DFT results

Task: estimate the MACE-MPA-0 (machine-learned potential) result for AgInS2 (AIS) (#33).
Answer: cell volume 407.3 Å³ and number of atoms in the cell 16

Q: What does r²SCAN+rVV10 give for YSnVS5 (#11)?
A: The unit cell volume is 684.2 Å³, the number of formula units Z is 4 and the volume per atom is 21.38 Å³.